Computed values

Antimony at an interstitial site (Sb_i) in YTiNi [P4/nmm] was studied in r2SCAN (remark: with one Ni atom pushed out of its site, with the framework broken), where its binding energy of one added Sb atom equals 0.22 eV.